DFT results

LaBi3O4I4 (space group Amm2); r2SCAN shifted to the HSE06 gap+SOC; na(589 nm) 3.08; index of refraction for b-polarized light (589 nm) 3.07; refractive index for 589 nm light polarised parallel to the c-axis 2.70
BiCsSe2 (space group R-3m); r2SCAN+rVV10 shifted to the HSE06 gap; ordinary refractive index at 589 nm 3.62; refractive index for 589 nm light polarised parallel to the c-axis 3.14
GeNaNd3S7 (space group P63); r2SCAN shifted to the HSE06 gap; ordinary refractive index at 589 nm 2.64; refractive index for 589 nm light polarised parallel to the c-axis 2.66
12R-lead iodide; r2SCAN+rVV10 shifted to the HSE06 gap; ordinary refractive index at 589 nm 2.67; refractive index for 589 nm light polarised parallel to the c-axis 2.61 [lab value: PbI2 (P-3m1): refractive index = 2.8 (at 589 nm, in the basal plane), refractive index = 2.13 (at 589 nm, along c)]
BaNpO2(PO4)·H2O (space group P21/c); r2SCAN shifted to the HSE06 gap; index of refraction for b-polarized light (589 nm) 1.67; refractive index at 589 nm normal to the ab plane 1.69; na(589 nm) 1.84
F6K2Mo (space group P-3m1); r2SCAN+U shifted to the HSE06 gap; ordinary refractive index at 589 nm 1.58; refractive index for 589 nm light polarised parallel to the c-axis 1.55
CdF4Na (space group P21/c); r2SCAN shifted to the HSE06 gap; n(589 nm) at 11° from c 1.12; index of refraction for b-polarized light (589 nm) 2.20; RI at 589 nm (vibration direction 32° from a) 3.01
K2Ag2GeBr6 (space group C2/m); r2SCAN+rVV10 shifted to the HSE06 gap; n(589 nm) at 5° from c 2.13; index of refraction for b-polarized light (589 nm) 2.16; refractive index (589 nm, nearly ⊥ bc plane) 2.26
CsH3F4 (space group R-3c); r2SCAN shifted to the HSE06 gap; ordinary refractive index at 589 nm 1.37; refractive index for 589 nm light polarised parallel to the c-axis 1.34
As2Ca2Hg (space group Cmc21); r2SCAN+rVV10 shifted to the HSE06 gap; na(589 nm) 4.08; index of refraction for b-polarized light (589 nm) 4.00; refractive index for 589 nm light polarised parallel to the c-axis 3.76
AgBi2O6Sb (space group R3); r2SCAN shifted to the HSE06 gap+SOC; ordinary refractive index at 589 nm 2.47; refractive index for 589 nm light polarised parallel to the c-axis 2.39
Ag2ZnSnS4 (space group I-4); r2SCAN shifted to the HSE06 gap; ordinary refractive index at 589 nm 2.83; refractive index for 589 nm light polarised parallel to the c-axis 2.70
BrGeI2Rb (space group Cm); r2SCAN+rVV10 shifted to the HSE06 gap; refractive index for 589 nm light polarised parallel to the c-axis 2.49; refractive index at 589 nm normal to the bc plane 3.35; index of refraction for b-polarized light (589 nm) 3.48
RbTl2SbO4 (space group Cm); r2SCAN shifted to the HSE06 gap; RI at 589 nm (vibration direction 21° from a) 2.04; n(589 nm) at 60° from c 2.11; index of refraction for b-polarized light (589 nm) 2.12
MgNpRb2S4 (space group P2/m); r2SCAN+rVV10 shifted to the HSE06 gap; n(589 nm) at 34° from c 2.13; index of refraction for b-polarized light (589 nm) 2.25; RI at 589 nm (vibration direction 17° from a) 2.31
CuSScSrTe2 (space group Cmcm); r2SCAN shifted to the HSE06 gap; na(589 nm) 3.47; index of refraction for b-polarized light (589 nm) 3.36; refractive index for 589 nm light polarised parallel to the c-axis 3.30
BaN8Np3Sr2 (space group R3m); r2SCAN shifted to the HSE06 gap; ordinary refractive index at 589 nm 3.39; refractive index for 589 nm light polarised parallel to the c-axis 2.54
CdGeO5Sn (space group C2/c); r2SCAN shifted to the HSE06 gap; RI at 589 nm (vibration direction 24° from a) 1.89; n(589 nm) at 48° from c 1.91; index of refraction for b-polarized light (589 nm) 1.94
cesium thorate (Cs2ThO3) (space group C2/m); r2SCAN shifted to the HSE06 gap; refractive index at 589 nm approximately along c* 1.89; RI at 589 nm (vibration direction 3° from a) 1.91; index of refraction for b-polarized light (589 nm) 1.92
CdCsH6Rh (space group P312); r2SCAN shifted to the HSE06 gap; ordinary refractive index at 589 nm 2.05; refractive index for 589 nm light polarised parallel to the c-axis 1.91
dilithium biphenyldicarboxylate (C14H8Li2O4) (space group P21/c); r2SCAN+rVV10 shifted to the HSE06 gap; n(589 nm) at 20° from c 1.66; index of refraction for b-polarized light (589 nm) 1.90; RI at 589 nm (vibration direction 12° from a) 2.36
Ac2LaRb3Te6 (space group C2/m); r2SCAN+rVV10 shifted to the HSE06 gap; refractive index at 589 nm normal to the ab plane 2.44; index of refraction for b-polarized light (589 nm) 2.63; na(589 nm) 2.63
Br8In2SrU (space group P-1); r2SCAN+U shifted to the HSE06 gap; RI at 589 nm (vibration direction 36° from a) 1.92; n(589 nm) at 6° from c 1.99; refractive index at 589 nm in a direction 45° from the b axis 2.14
KNpO5Rb2 (space group Immm); r2SCAN shifted to the HSE06 gap+SOC; na(589 nm) 1.89; index of refraction for b-polarized light (589 nm) 1.87; refractive index for 589 nm light polarised parallel to the c-axis 1.89